r2SCAN+rVV10 run on Ni3MnTe8 (C2/m) finished: maximum sphere-projected spin moment = 3.47 μ_B
r2SCAN+U run on CaFeO2 (No. 113) finished: maximum sphere-projected spin moment = 3.35 μ_B, min E(other magnetic orders) − min E(altermagnetic orders) = -14 meV per magnetic atom